DFT results

When Sc–V_O pair (threefold O site) in polar-phase HfO2 for Δμ(O) = −3 eV is calculated with HSE06, the thermal trap depth of the first electron is 2.11 eV, the relaxation energy of the first added electron is 1.13 eV and the binding energy is 0.928 eV.